Q: What does r²SCAN give for rhombohedral KSc3Zr2S6 (R-3m, no. 166)?
A: The conventional cell volume (hexagonal axes, 36 atoms) is 696.2 Å³ and the volume per atom is 19.34 Å³.

Q: What does MACE-MPA-0 (machine-learned potential) give for tetragonal CaBiO2I (I4mm, no. 107)?
A: The conventional cell volume (Z = 2) is 221.8 Å³.